We ran PBE on the gallium chromium selenide GaCr4Se8 in F-43m and found that its volume is 22.0 A^3/atom.
We ran PBE on the (010) surface of RbAuBr3 in C2/m (14.9 Å film) and found that its surface IP is 6.40 eV.